DFT results

MnTaO4 in C2/m (at 600 K) was studied in r2SCAN+U, where its phononic part of the thermal conductivity equals 3.9 W/(m·K), its κ_lat without phonon-isotope scattering equals 3.9 W/(m·K), its lattice thermal conductivity at a grain size of 100 nm equals 3.0 W/(m·K), its lattice thermal diffusivity (D_lat) equals 1.3 mm²/s, its CV/V equals 2.97 MJ/(m³ K) and its heat-capacity-weighted anharmonic phonon linewidth as a percentage of frequency equals 5.8.